{"formula": "tetragonal Au-Ga compound Au₅Ga₄", "sg": "I4/m", "xc": "DFT-r2SCAN", "width of hyperbolic range [eV]": 0.00, "mean interband ε2 from 800 to 2500 nm": 55}
{"formula": "tetragonal Y-Pt compound YPt₈", "sg": "I4/mmm", "xc": "DFT-r2SCAN", "width of hyperbolic range [eV]": 0.00, "mean interband ε2 from 800 to 2500 nm": 54}
{"formula": "monoclinic DyNi₂B₂ (dysprosium nickel boride)", "sg": "C2/c", "xc": "DFT-r2SCAN", "width of hyperbolic range [eV]": 0.00, "mean interband ε2 from 800 to 2500 nm": 33}
{"formula": "tetragonal Sr-Au-Sn compound SrAu₂Sn₂", "sg": "I4/mmm", "xc": "DFT-r2SCAN", "width of hyperbolic range [eV]": 0.00, "mean interband ε2 from 800 to 2500 nm": 26}
{"formula": "orthorhombic La-Ni-Rh compound LaNiRh", "sg": "Imma", "xc": "DFT-r2SCAN", "width of hyperbolic range [eV]": 0.00, "mean interband ε2 from 800 to 2500 nm": 41}
{"formula": "tetragonal Mn-Ni-In compound MnNi₆In", "sg": "P4/mmm", "xc": "DFT-r2SCAN", "width of hyperbolic range [eV]": 0.00, "mean interband ε2 from 800 to 2500 nm": 35}
{"formula": "monoclinic La-Pd-Cu compound La₂Pd₂Cu₃", "sg": "C2/m", "xc": "DFT-r2SCAN", "width of hyperbolic range [eV]": 0.00, "mean interband ε2 from 800 to 2500 nm": 37}
{"formula": "BaCaPtGa", "sg": "Amm2", "xc": "DFT-r2SCAN", "width of hyperbolic range [eV]": 0.00, "mean interband ε2 from 800 to 2500 nm": 25}
{"formula": "Y2PdZn4Ga3", "sg": "P-4m2", "xc": "DFT-r2SCAN", "width of hyperbolic range [eV]": 0.00, "mean interband ε2 from 800 to 2500 nm": 33}
{"formula": "orthorhombic Y-Zn-In compound Y₂Zn₃In₃", "sg": "Pmmm", "xc": "DFT-r2SCAN", "width of hyperbolic range [eV]": 0.00, "mean interband ε2 from 800 to 2500 nm": 30}
{"formula": "Ti5AuSb3", "sg": "P63/mcm", "xc": "DFT-r2SCAN", "width of hyperbolic range [eV]": 0.00, "mean interband ε2 from 800 to 2500 nm": 40}
{"formula": "PtCuSb", "sg": "Cmce", "xc": "DFT-r2SCAN", "width of hyperbolic range [eV]": 0.00, "mean interband ε2 from 800 to 2500 nm": 54}
{"formula": "rhombohedral Ba-Cu-Sn compound BaCu₂Sn", "sg": "R-3m", "xc": "DFT-r2SCAN", "width of hyperbolic range [eV]": 0.00, "mean interband ε2 from 800 to 2500 nm": 18}
{"formula": "Sc4TiPt5", "sg": "P4/mmm", "xc": "DFT-r2SCAN", "width of hyperbolic range [eV]": 0.00, "mean interband ε2 from 800 to 2500 nm": 29}
{"formula": "monoclinic Mg₃Pt₄Si₂ (magnesium platinum silicide)", "sg": "C2/m", "xc": "DFT-r2SCAN", "width of hyperbolic range [eV]": 0.00, "mean interband ε2 from 800 to 2500 nm": 43}
{"formula": "monoclinic Ca-Ni-Au compound Ca₃NiAu", "sg": "C2/m", "xc": "DFT-r2SCAN", "width of hyperbolic range [eV]": 0.00, "mean interband ε2 from 800 to 2500 nm": 35}
{"formula": "tetragonal CaIrPtSi₂ (calcium iridium platinum silicide)", "sg": "I-4m2", "xc": "DFT-r2SCAN", "width of hyperbolic range [eV]": 0.00, "mean interband ε2 from 800 to 2500 nm": 26}
{"formula": "La6Sb3Se2S", "sg": "C2/m", "xc": "r²SCAN+rVV10", "width of hyperbolic range [eV]": 0.00, "mean interband ε2 from 800 to 2500 nm": 4.4}
{"formula": "Ca4IrAg", "sg": "C2/c", "xc": "DFT-r2SCAN", "width of hyperbolic range [eV]": 0.00, "mean interband ε2 from 800 to 2500 nm": 33}
{"formula": "tetragonal Sr₂Pt₃Ga₄Ge (strontium platinum gallium germanide)", "sg": "P-4m2", "xc": "DFT-r2SCAN", "width of hyperbolic range [eV]": 0.00, "mean interband ε2 from 800 to 2500 nm": 36}
{"formula": "orthorhombic Pr-Zn-Sn compound Pr₂Zn₅Sn", "sg": "Cmcm", "xc": "DFT-r2SCAN", "width of hyperbolic range [eV]": 0.00, "mean interband ε2 from 800 to 2500 nm": 36}
{"formula": "trigonal Y₃Bi₂Se (yttrium bismuth selenide)", "sg": "P-3m1", "xc": "r²SCAN+rVV10", "width of hyperbolic range [eV]": 0.14, "mean interband ε2 from 800 to 2500 nm": 11}
{"formula": "tetragonal Cr-Ru-Zn compound CrRu₂Zn", "sg": "P4/mmm", "xc": "DFT-r2SCAN", "width of hyperbolic range [eV]": 0.10, "mean interband ε2 from 800 to 2500 nm": 39}
{"formula": "monoclinic Ni₇Ir₃Si₄ (nickel iridium silicide)", "sg": "C2/m", "xc": "DFT-r2SCAN", "width of hyperbolic range [eV]": 0.00, "mean interband ε2 from 800 to 2500 nm": 39}